Simulation summary

As1 Sc3 Te2 [R-3m, No. 166] (spin-orbit: if heavy) was studied in derived from Eliashberg theory (on r2SCAN's linear response, with PBEsol's spin-orbit correction), where its thermodynamic critical field μ₀H_c(T = 0 K) equals 0 mT.